First-principles data

We ran DFT-r2SCAN on NdPdZn (P-62m) and found that its interband imaginary permittivity ε″ at 0.5 eV is 99, its interband imaginary permittivity ε″ at 0.75 eV is 57, its interband imaginary permittivity ε″ at 1 eV is 39, its interband imaginary permittivity ε″ at 1.25 eV is 22, its interband imaginary permittivity ε″ at 1.5 eV is 18 and its interband imaginary permittivity ε″ at 2 eV is 15. When Fe5Ni4 (I4/mmm) is calculated with DFT-r2SCAN, the interband imaginary permittivity ε″ at 3 eV is 15 and the interband imaginary permittivity ε″ at 5 eV is 5.7.